First-principles data

Y2AgIn2 (space group #38) by DFT-r2SCAN → interband ε2 (0.5 eV) 55, interband ε2 (0.75 eV) 31, interband ε2 (1 eV) 24, interband ε2 (1.25 eV) 20, interband ε2 (1.5 eV) 16, interband ε2 (2 eV) 15